Calculated properties

With LDA, we obtain for BaZn3Ga2 in Cmcm a volume of the conventional unit cell of 458.4 Å³ and a number of atoms in the cell of 24. Calculations on diamond-cubic Ge in Fd-3m with PET-MAD-S 1.6 (machine-learned potential) yield a volume of the conventional unit cell of 184.0 Å³, a number of atoms in the cell of 8 and a volume per atom of 23.01 Å³. With PBEsol, we obtain for ScLaSe3 in P2_1/m a volume of the conventional unit cell (Z = 2) of 260.9 Å³. With r2SCAN, we obtain for VAl14 in P4_2/mnm a volume of the conventional unit cell of 475.5 Å³, a number of atoms in the cell of 30 and a volume per atom of 15.85 Å³. With PET-OMat-S (machine-learned potential), we obtain for Pt2NiCd in C2/m a volume of the conventional unit cell of 123.2 Å³ and a number of atoms in the cell of 8. Calculations on TiNbRu4RhAl3 in Amm2 with PBEsol yield a volume of the conventional unit cell (20 atoms) of 278.5 Å³. With r2SCAN, we obtain for KEuCo4P4 in Cmmm a volume of the conventional unit cell (Z = 2) of 328.0 Å³. Calculations on Mg2OSe in Pmmn with r2SCAN yield a volume of the conventional unit cell of 120.6 Å³ and a number of atoms in the cell of 8. Calculations on Ba2SrIn2As3P in Cm with PET-MAD-S 1.6 (machine-learned potential) yield a volume of the conventional unit cell of 536.3 Å³ and a number of formula units Z of 2. With r2SCAN, we obtain for Mn2PtB2 in Cmmm a volume of the conventional unit cell of 106.9 Å³ and a number of atoms in the cell of 10. Calculations on CuMn2Ti3(PO4)6 in P1 with HSE06 yield a volume of the conventional unit cell of 442.8 Å³ and a number of formula units Z of 1. With PBEsol, we obtain for ScPtSn in P63mc a volume of the conventional unit cell (Z = 2) of 116.9 Å³. Calculations on cadmium germanium nitride in Pmc2_1 with r2SCAN yield a volume of the conventional unit cell of 104.8 Å³, a number of atoms in the cell of 8 and a volume per atom of 13.10 Å³. Calculations on nickel monoboride in Cmcm with MACE-MPA-0 (a learned potential that was trained on PBE), at its own relaxed structure and not DFT's yield a volume of the conventional unit cell of 63.52 Å³ and a number of formula units Z of 4. With HISS, we obtain for Re4S4TeSe3 in R3m a volume of the conventional unit cell (hexagonal axes) of 687.7 Å³, a number of atoms in the cell of 36 and a volume per atom of 19.10 Å³. Calculations on ordered Hf0.5Ti0.5B2 in P6/mmm with r2SCAN yield a volume of the conventional unit cell (6 atoms) of 55.23 Å³. Calculations on In3AlGa2P3As3 in P31m with GFN1-xTB (tight binding) yield a volume of the conventional unit cell of 288.9 Å³ and a number of formula units Z of 1. With r2SCAN, we obtain for Ni3Zn2Al8 in Cmmm a volume of the conventional unit cell of 386.4 Å³, a number of formula units Z of 2 and a volume per atom of 14.86 Å³. With MACE-MPA-0+D3(BJ) (machine-learned potential), we obtain for AlIn3Ga2N6 in P1 a volume of the conventional unit cell of 157.9 Å³ and a number of formula units Z of 1. Calculations on MgCdB4 in Fmmm with PBEsol yield a volume of the conventional unit cell (96 atoms) of 971.2 Å³. With r2SCAN, we obtain for AgCuNp2O8 in P-1 a volume of the conventional unit cell (Z = 1) of 156.2 Å³. With r2SCAN, we obtain for α-manganese molybdate a volume of the conventional unit cell of 678.7 Å³ and a number of atoms in the cell of 48. Calculations on TaNb2W4Ti in R-3m with PBEsol yield a volume of the conventional unit cell (hexagonal axes, 24 atoms) of 390.1 Å³. Calculations on Cs2CaZn2Se4 in C2/m with HSE06 yield a volume of the conventional unit cell (Z = 2) of 545.2 Å³.